Task: estimate the rVV10 result for CIN [R3m] (under an applied pressure of 2 GPa).
Answer: cell volume per atom 22 Å3/atom